CoV2O6 [C2/c] by r2SCAN+U => hole effective density of states (Nv) at 300 K 6.1e+20 cm⁻³, energy offset ΔE to the next same-spin valence band 0.00 eV, energy spacing ΔE between the α- and β-spin valence-band tops 0.34 eV
DyYO2CN2 [P3m1, trigonal] by DFT-r2SCAN (remark: 4f levels left out) => energy above hull (E_hull) 0.0 meV/atom, calculated density 5.53 g/cm³
ReTlO2F4 [P-421m, tetragonal] by r2SCAN+rVV10 => valence-band hole effective mass within the ab plane 2.8 m_e, mh* (∥ c) 43 m_e
Cu2ZnGe0.125Sn0.875S4 [I-42m, tetragonal], randomly mixed alloy by DFT-HSE06 => calculated VBM–CBM gap 1.21 eV
AlGa2PAs2 [I-4m2], +3% uniaxial strain along [100] by DFT-r2SCAN => lowest optical phonon frequency at Γ (imaginary shown as negative) 88.94 cm-1, average high-frequency dielectric constant 9.798, n∞ (orientational average) 3.130
Tc2N [P63/mmc] by DFT-r2SCAN => bulk modulus B0 366 GPa
Mn3N [Amm2, orthorhombic] by DFT-r2SCAN => formation enthalpy -0.32 eV per atom [measured: Mn3N (phase not stated): formation enthalpy -31.2 kcal/mol (298 K)]
C36H22Br3N10 [P-1, triclinic] by rVV10 (remark: doubtful) => lowest optical phonon frequency at Γ (imaginary shown as negative) 28.09 cm-1
amorphous 93.6ZrO$_{2}$–6.4Y$_{2}$O$_{3}$ (mol%) by r2SCAN+rVV10 (remark: a learned potential made the glass) => Cahill-Watson-Pohl minimum thermal conductivity at T = 300 K 1.1 W/m-K, Cahill minimum lattice thermal conductivity κ_min at high temperature 1.3 W/m-K, longitudinal wave velocity 6.04 km/s, transverse sound velocity 3.13 km/s
InMg2AgS4 [I-42m, tetragonal], holes by r2SCAN + SOC => Seebeck coefficient S at T = 900 K and doping concentration 1e+18 cm⁻³ 834 μV/K, Seebeck coefficient S at T = 900 K and doping concentration 1e+19 cm⁻³ 636 μV/K, Seebeck coefficient S at T = 900 K and doping concentration 1e+20 cm⁻³ 438 μV/K, Seebeck coefficient S at T = 900 K and doping concentration 1e+21 cm⁻³ 241 μV/K
AlPtSr2 [Amm2, orthorhombic] by DFT-r2SCAN => volume 30.0 A^3/atom
TbCsSiS4 [P212121, orthorhombic] by r2SCAN+rVV10 => distance between the nearest silicon and sulfur atoms 2.10 Å, distance between the nearest terbium and sulfur atoms 2.77 Å, distance between the nearest cesium and sulfur atoms 3.42 Å